DFT results

We ran r2SCAN on Cs2ThF6 [P-62m, hexagonal] and found that its unit cell volume (9 atoms) is 174.3 Å³ and its volume per atom is 19.37 Å³.